Simulation summary

## Na2AgSnCl8 (P-1)
r2SCAN+rVV10 shifted to the HSE06 gap results
static refractive index n(0): 1.95
high-frequency dielectric constant: 3.80
index of refraction at 589 nm: 2.05
birefringence Δn at long wavelengths: 0.312
Δn at 589 nm: 0.678
threshold energy for direct absorption of 1 per micrometer: 1.65 eV

## SnRb$_{2}$Cl$_{2}$F$_{2}$ (I4/mmm, #139)
r2SCAN+rVV10 shifted to the HSE06 gap results
static refractive index n(0): 1.78
high-frequency dielectric constant: 3.17
index of refraction at 589 nm: 1.85
birefringence Δn at long wavelengths: 0.108
Δn at 589 nm: 0.106
Abbe number: 13

## Ho$_{4}$O$_{7}$BCl (P2$_{1}$/c, #14)
r2SCAN shifted to the HSE06 gap results
static refractive index n(0): 1.87
high-frequency dielectric constant: 3.49
index of refraction at 589 nm: 1.89
birefringence Δn at long wavelengths: 0.046
Δn at 589 nm: 0.049
Abbe number: 53

## barium magnesium manganese fluoride Ba$_{2}$Mg$_{2}$MnF$_{10}$ (C2/m, #12)
r2SCAN+U shifted to the HSE06 gap results
static refractive index n(0): 1.50
high-frequency dielectric constant: 2.24
index of refraction at 589 nm: 1.51
birefringence Δn at long wavelengths: 0.007
Δn at 589 nm: 0.008
Abbe number: 93